Simulation summary

Within r²SCAN, monoclinic Y4Ga2Sn5 (P2/m) is found to have a volume of the unit cell (11 atoms) of 277.0 Å³.
CsCl-type TlBr (Pm-3m) was studied in r2SCAN+D4, where its cell volume V (2 atoms) equals 63.58 Å³ and its volume per atom equals 31.79 Å³.
Within HSE06, cubic Zn3BeSe4 (P-43m) is found to have a unit cell volume of 172.0 Å³ and a number of atoms in the cell of 8.
tetragonal Rb3VO8 (I-42m) was studied in r²SCAN, where its conventional cell volume equals 381.6 Å³ and its number of formula units Z equals 2.
orthorhombic K2LiGaAs2 (Cmce) was studied in r2SCAN+rVV10+SOC, where its unit cell volume equals 1165 Å³ and its number of atoms in the cell equals 48.
PS2 (C2) was studied in r2SCAN+rVV10, where its conventional cell volume (24 atoms) equals 552.5 Å³.
Within rev-vdW-DF2, Sb2PCl (P3m1) is found to have a unit cell volume (Z = 3) of 312.3 Å³ and a volume per atom of 26.03 Å³.
LiAgSiTe3 (Cc) was studied in r2SCAN+rVV10, where its unit-cell volume equals 704.4 Å³ and its number of atoms in the cell equals 24.
Al4B3As7 (Imm2) was studied in PET-OMat-S (machine-learned potential), where its cell volume V (Z = 2) equals 535.6 Å³ and its volume per atom equals 19.13 Å³.
monoclinic CoPdNi4 (C2/m) was studied in PET-OMat-S (machine-learned potential), where its unit cell volume (Z = 2) equals 139.6 Å³.
orthorhombic CrB2 (Cmmm) was studied in r²SCAN, where its unit cell volume (Z = 6) equals 140.0 Å³ and its volume per atom equals 7.780 Å³.
hexagonal ScFeSi (P-62m) was studied in LDA (remark: doubtful), where its volume of the conventional unit cell (Z = 3) equals 123.0 Å³.
Within PBEsol, hexagonal Th7Rh3 (P63mc) is found to have a unit-cell volume (Z = 2) of 525.6 Å³.
Within r2SCAN+rVV10, monoclinic NaY(SO4)2 (C2/m) is found to have a volume of the conventional unit cell of 324.5 Å³ and a number of formula units Z of 2.
rhombohedral Nb2Cr3Ru (R-3m) was studied in MACE-MPA-0 (machine-learned potential), where its volume of the conventional unit cell (hexagonal axes, Z = 3) equals 258.8 Å³.
BaCl2·2H2O (P21/c) was studied in r²SCAN, where its volume of the unit cell equals 521.3 Å³ and its number of formula units Z equals 4.